1. IrNiFeMo (space group I-4m2, #119): r2SCAN nearest-neighbour Mo–Fe distance 2.63 Å, nearest-neighbour Ni–Ir distance 2.63 Å
2. ZrVPt6 (space group P4/mmm): r2SCAN elastic stiffness C11 346 GPa, elastic stiffness C12 194 GPa, elastic stiffness C13 191 GPa, elastic stiffness C33 349 GPa, elastic stiffness C44 131 GPa, elastic stiffness C66 137 GPa
3. Ga2Au2ZrLa (space group P-6m2, #187): r2SCAN Vzz at the La nucleus -8.26 ×10²¹ V/m², asymmetry parameter of the electric field gradient at La 0.00, size of the La NMR quadrupolar coupling CQ 41.2 MHz, highest-frequency La NQR line 8.82 MHz, Vzz at the Zr nucleus 0.03 ×10²¹ V/m², Vzz at the Ga nucleus 6.61 ×10²¹ V/m²
4. C16H12F3NO3 (space group P-1, #2): r2SCAN+rVV10 average Bader charge of C 0.34 e, average Bader charge of H 0.14 e, average Bader charge of O -1.23 e, average Bader charge of N -1.38 e, average Bader charge of F -0.68 e
5. Ni6CaP4 (space group P-6m2, #187): r2SCAN Vzz at the Ca nucleus -1.89 ×10²¹ V/m², asymmetry parameter of the electric field gradient at Ca 0.00, size of the Ca NMR quadrupolar coupling CQ 1.86 MHz, highest-frequency Ca NQR line 0.399 MHz
6. FePd8 (space group I4/mmm): r2SCAN logarithmic derivative of the magnetic moment with respect to volume 0.36, bulk modulus under hydrostatic loading 185 GPa
7. Ga4In3AsSb6 (space group Cm, #8), S_Sb defect (site 1 of 6), substituted fraction x = 1/18: PBEsol (remark: doubtful) ΔE_sub -0.75 eV
8. YMgAg2 (space group Fm-3m): r2SCAN Y 4d PDOS at EF (states/eV/Y atom) 1.51, Ag 4d PDOS at EF (states/eV/Ag atom) 0.057
9. Zn4Ba3Ge2 (space group C2/m, #12): r2SCAN volume per atom 27.9 Å³ per atom
10. TiSiC2 (space group Pmc2_1, #26): vdW-DF3-opt2 volume per atom 11.4 Å³ per atom
11. Na4OIBr (space group I4mm): r2SCAN n(O 2p) per atom summed over filled states 5.4, occupied O 2p band center relative to the valence band maximum -0.22 eV, n(I 5p) per atom summed over filled states 5.7, occupied I 5p band center relative to the valence band maximum -2.60 eV, n(Br 4p) per atom summed over filled states 5.7, occupied Br 4p band center relative to the valence band maximum -2.90 eV
12. (010)-oriented C10H15CaNO9P2 surface (space group P-1, #2), outermost layer 2 H (out of 3 H), subsurface O, H, H (out of 3 H), H2O2, H, C2H and C4HO4, from the bulk band edges: HSE06 conduction band minimum below the vacuum level 2.21 eV
13. AuAgF5 (space group C2, #5): r2SCAN+rVV10 magnetization M 0.00 μB/atom
14. Ru2CeP2 (space group I4/mmm, #139): r2SCAN ⟨ε2^inter⟩ (800–2500 nm) 28
15. BaCuCrS3 (space group Cmcm): r2SCAN n(S 3p) per atom summed over filled states 5.0, occupied S 3p band center relative to the valence band maximum -3.47 eV
16. (100)-oriented ReEuBa2O6 surface (space group Fm-3m, #225), outermost layer half a layer of Ba, subsurface O: r2SCAN Ba surface-atom displacement along the outward normal, referenced to the slab center -0.48 Å
17. In3AuLa2 (space group Pmm2, #25): r2SCAN elastic stiffness C11 65.0 GPa, elastic stiffness C12 43.3 GPa, elastic stiffness C13 42.0 GPa, elastic stiffness C22 131 GPa, elastic stiffness C23 48.6 GPa, elastic stiffness C33 134 GPa
18. PdCs4Ge2O7 (space group P-1, #2): r2SCAN shifted to the HSE06 gap refractive index for 589 nm light polarised at an angle of 34° to the b-axis 1.69, RI at 589 nm (vibration direction 26° from a) 1.71, principal index of refraction at λ = 589 nm with vibration direction 49° from c 1.80
19. Ni9CrZr2 (space group P4/mmm, #123): r2SCAN absorptive part of the interband relative permittivity at 0.5 eV 29, absorptive part of the interband relative permittivity at 0.75 eV 25, absorptive part of the interband relative permittivity at 1 eV 31, absorptive part of the interband relative permittivity at 1.25 eV 33, absorptive part of the interband relative permittivity at 1.5 eV 44, absorptive part of the interband relative permittivity at 2 eV 39
20. Zn8TeSe7 (space group F-43m, #216), Te_Zn defect, 16e site (0.62, 0.62, 0.62): r2SCAN with HSE06 band edges (remark: further charges may be stable) number of unpaired electrons per defect of charge +2 0.00, number of unpaired electrons per defect of charge +1 1, number of unpaired electrons per defect of charge 0 0.00, number of unpaired electrons per defect of charge -1 1, number of unpaired electrons per defect of charge -2 0.00
21. (010)-oriented BiSrF5 surface (space group C2/c, #15), d_slab = 8.0 Å: r2SCAN γ_surf 0.52 J/m^2
22. C16H15NO5S (space group P-1, #2): r2SCAN+rVV10 shifted to the HSE06 gap direct absorption onset at α = 1 μm⁻¹ 3.67 eV, theoretical onset energy in excess of the band gap Eg 0.01 eV, direct absorption onset at α = 10 μm⁻¹ 3.68 eV, linear absorption coefficient (direct transitions, 589 nm) 0.00 per μm, ideal solar cell efficiency for a 0.5 μm thick absorber with direct absorption only 0.6 %
23. HfRu3C (space group Pm-3m): r2SCAN volume per atom 13.4 Å³ per atom
24. AuNiNb (space group P-6m2, #187): r2SCAN density of states at the Fermi level with spin-orbit coupling 0.74 per eV per atom